DFT-HSE06 run on GaAs, O_As–O_As finished: binding energy (positive if they attract) (Fermi level at the valence band's top) = 0.07 eV
DFT-HSE06 run on hafnon (HfSiO₄), F_O–V_Hf (remark: v_Hf(-4) may not be converged) finished: binding energy (positive if they attract) (F_O(+1) + v_Hf(-4) → F_O–v_Hf(-3)) = 2.50 eV
DFT-HSE06 run on 4H-SiC (P63mc), B on Si's site next to a vacancy of C finished: binding energy (positive if they attract) (B_Si(-1) + v_C(+2) → B_Si–v_C(+1)) = 2.32 eV, binding energy (positive if they attract) (B_Si(-1) + v_C(+1) → B_Si–v_C(0)) = 1.83 eV, binding energy (positive if they attract) (B_Si(-1) + v_C(0) → B_Si–v_C(-1)) = 0.92 eV
DFT-HSE06 run on A-type La₂O₃, Al_La–Sr_La finished: binding energy (positive if they attract) (Al_La(+1) + Sr_La(-1) → Al_La–Sr_La(0)) = 0.26 eV, binding energy (positive if they attract) (Al_La(0) + Sr_La(-1) → Al_La–Sr_La(-1)) = 0.14 eV
DFT-r2SCAN run on Si, Sb_Si–Siᵢ (remark: Sb_Si–Si_i(+1) is lower with its parts further apart) finished: binding energy (positive if they attract) (Sb_Si(+1) + Si_i(0) → Sb_Si–Si_i(+1)) = -0.09 eV
DFT-HSE06 run on HfO2 (Pca21), La on Hf's site next to Si on Hf's site (remark: some electrons of La_Hf–Si_Hf(-3) may be the host's own) finished: binding energy (positive if they attract) (Fermi level at the conduction band's bottom) = 0.10 eV
DFT-HSE06 run on β-Ga₂O₃ (No. 12), S_O–Si_Ga (remark: S_O–Si_Ga(+7) may not be converged; the host may rearrange around S_O–Si_Ga(+7); S_O(+4) may not be converged; the host may rearrange around S_O(+4)) finished: binding energy (positive if they attract) (S_O(+4) + Si_Ga(+1) + 2 h⁺ → S_O–Si_Ga(+7)) = -1.20 eV
DFT-r2SCAN run on bixbyite In2O3 (Ia-3), vacancy of In next to a vacancy of O (remark: the host may rearrange around v_In–v_O(+2)) finished: binding energy (positive if they attract) (v_In(0) + v_O(+2) → v_In–v_O(+2)) = 1.38 eV
PBE0 run on monoclinic ZrO₂ (No. 14), La_Zr–Fᵢ (remark: the host may rearrange around La_Zr–F_i(0); the host may rearrange around F_i(0); F_i can rearrange into a lower defect) finished: binding energy (positive if they attract) (La_Zr(0) + F_i(0) → La_Zr–F_i(0)) = 2.43 eV
PBE0 run on α-quartz SiO₂ (No. 154), As_Si–Ge_Si finished: binding energy (positive if they attract) (As_Si(+1) + Ge_Si(0) → As_Si–Ge_Si(+1)) = 0.08 eV
DFT-r2SCAN run on beta-Si3N4 (P63/m), C on N's site next to interstitial H finished: binding energy (positive if they attract) (C_N(+1) + H_i(+1) → C_N–H_i(+2)) = -0.84 eV, binding energy (positive if they attract) (C_N(-1) + H_i(+1) → C_N–H_i(0)) = 2.21 eV, binding energy (positive if they attract) (C_N(-1) + H_i(-1) → C_N–H_i(-2)) = -0.34 eV
DFT-HSE06 run on rhombohedral LaAlO₃, Mg_Al–V_La (remark: the host may rearrange around Mg_Al–v_La(0)) finished: binding energy (positive if they attract) (between neutral defects) = 1.42 eV